First-principles data

SrZn₂Al₂ (space group I4/mmm) was studied in DFT (r2SCAN), where its formation energy relative to the convex hull equals 0.0 meV per atom, its cohesive energy (E_coh) equals 2.71 eV atom⁻¹, its DOS at E_F equals 0.34 per eV per atom, its unenhanced Sommerfeld coefficient γ equals 4.05 mJ/(mol K²) and its density equals 4.45 g/cm³.

Within PBEsol+DMFT, HfTiNbAu (space group P4mm) is found to have a γ_el of 10.300 mJ/(mol K²).

CaPtAs (space group I41md) was studied in DFT (r2SCAN), where its formation energy relative to the convex hull equals 0.0 meV per atom, its cohesive energy (E_coh) equals 4.70 eV atom⁻¹, its DOS at E_F equals 0.30 per eV per atom, its unenhanced Sommerfeld coefficient γ equals 2.10 mJ/(mol K²), its density equals 8.07 g/cm³ and its SOC-corrected formation energy equals -1.131 eV atom⁻¹.

LiPrSn₂ (space group Cmcm) was studied in DFT (r2SCAN) (remark: 4f levels left out), where its formation energy relative to the convex hull equals 19 meV per atom, its DOS at E_F equals 0.26 per eV per atom, its unenhanced Sommerfeld coefficient γ equals 2.48 mJ/(mol K²), its density equals 6.50 g/cm³ and its SOC-corrected formation energy equals -0.657 eV atom⁻¹.